Computed values

When Ga$_3$RhSi$_2$Y$_3$ [P-62m, no. 189] is calculated with r2SCAN, the unit-cell volume is 171.6 Å³, the number of atoms in the cell is 9 and the volume per atom is 19.06 Å³.
We ran MACE-MPA-0+D3(BJ) (machine-learned potential) on ordered Cd$_{0.5}$Hg$_{0.5}$S [I-42d, no. 122] and found that its unit-cell volume (16 atoms) is 411.1 Å³.
When Hf2SnSiO8 [Immm] is calculated with MACE-MPA-0 (machine-learned potential), the unit-cell volume is 547.6 Å³ and the number of formula units Z is 4.
We ran r2SCAN+D3(BJ) on NbScSe$_2$Te$_2$ [P-6m2, no. 187] and found that its unit-cell volume is 155.3 Å³ and its number of formula units Z is 1.
When S$_3$SiSn [R3c, no. 161] is calculated with PBEsol, the unit-cell volume (hexagonal axes, 30 atoms) is 776.7 Å³ and the volume per atom is 25.89 Å³.
We ran r2SCAN on Ti7Si3 [Cmme] and found that its unit-cell volume (Z = 4) is 623.6 Å³.
When I$_3$Zr [Pmmn, no. 59] is calculated with vdW-DF-cx, the unit-cell volume is 587.2 Å³ and the number of atoms in the cell is 16.
When As$_2$Se$_3$Y$_4$ [P-6m2, no. 187] is calculated with MACE-MPA-0+D3(BJ) (machine-learned potential), the unit-cell volume is 243.4 Å³ and the number of atoms in the cell is 9.
We ran r2SCAN+rVV10 on HgO [I4/mmm, no. 139] and found that its unit-cell volume (Z = 2) is 56.52 Å³.
We ran PBE on ordered Hg$_{0.5}$Cd$_{0.5}$Se [P3m1, no. 156] and found that its unit-cell volume (4 atoms) is 121.6 Å³ and its volume per atom is 30.39 Å³.
When B20 FeGe is calculated with vdW-DF3-opt2, the unit-cell volume (Z = 4) is 99.20 Å³.
We ran PET-OMat-S (machine-learned potential) on AgZn [Fd-3m, no. 227] and found that its unit-cell volume is 262.5 Å³ and its number of formula units Z is 8.
When SiSn [P-6m2, no. 187] is calculated with LDA, the unit-cell volume is 103.2 Å³, the number of formula units Z is 2 and the volume per atom is 25.80 Å³.
When CaMn$_2$O$_4$ [C2/c, no. 15] is calculated with PBE, the unit-cell volume (28 atoms) is 329.5 Å³.
We ran PBE on FePb2TaS6 [Fm-3m] and found that its unit-cell volume is 873.7 Å³ and its number of atoms in the cell is 40.
When CuLu$_6$Sn$_2$ [P-62m, no. 189] is calculated with r2SCAN+rVV10, the unit-cell volume (Z = 1) is 225.1 Å³.
We ran PBEsol on In$_4$MgSe$_8$Zn [R3m, no. 160] and found that its unit-cell volume (hexagonal axes, 42 atoms) is 1060 Å³.
We ran r2SCAN on Cs$_2$PtSb$_2$ [Cmmm, no. 65] and found that its unit-cell volume (10 atoms) is 392.9 Å³ and its volume per atom is 39.29 Å³.
When Pd2PTe3 [P-3m1] is calculated with r2SCAN+D3(BJ)-ATM, the unit-cell volume (12 atoms) is 272.2 Å³ and the volume per atom is 22.68 Å³.
When BaInP$_3$Th [Cmcm, no. 63] is calculated with r2SCAN, the unit-cell volume (24 atoms) is 680.2 Å³.
When ordered Mg$_{0.25}$Hg$_{0.25}$Zn$_{0.5}$ [Fm-3m, no. 225] is calculated with PET-OMat-S (machine-learned potential), the unit-cell volume is 295.3 Å³ and the number of atoms in the cell is 16.
When Ba2HfSe4 [Cmce] is calculated with r2SCAN+D3, the unit-cell volume (28 atoms) is 863.8 Å³.
We ran optB88-vdW on Cl$_2$Yb [Pbca, no. 61] and found that its unit-cell volume is 593.5 Å³, its number of formula units Z is 8 and its volume per atom is 24.73 Å³.
We ran r2SCAN on PtYZn$_3$ [Cmcm, no. 63] and found that its unit-cell volume (20 atoms) is 359.0 Å³ and its volume per atom is 17.95 Å³.
We ran r2SCAN on Mn4Sb3As [P-6m2] and found that its unit-cell volume is 165.2 Å³, its number of atoms in the cell is 8 and its volume per atom is 20.65 Å³.
When B$_4$MgTi [Immm, no. 71] is calculated with PBE, the unit-cell volume (12 atoms) is 108.3 Å³.
We ran HSE06 on AlBO$_3$ [P6$_3$22, no. 182] and found that its unit-cell volume (10 atoms) is 80.50 Å³.
We ran PBE on Pb$_6$S$_5$Se [C2/m, no. 12] and found that its unit-cell volume (Z = 2) is 660.7 Å³.
When Cu$_2$Ge$_4$La$_3$ [C2/m, no. 12] is calculated with PBEsol, the unit-cell volume is 389.8 Å³ and the number of formula units Z is 2.
We ran HSE06 on Cu$_4$InSc [F-43m, no. 216] and found that its unit-cell volume is 354.9 Å³, its number of atoms in the cell is 24 and its volume per atom is 14.79 Å³.
We ran PET-MAD-S 1.6+D3(BJ) (machine-learned potential) on InGa5N6 [P31m] and found that its unit-cell volume (Z = 1) is 142.6 Å³ and its volume per atom is 11.89 Å³.
We ran PET-MAD-S 1.6 (machine-learned potential) on Ag$_2$Al$_3$Ga$_3$ [P-4m2, no. 115] and found that its unit-cell volume is 132.3 Å³ and its number of formula units Z is 1.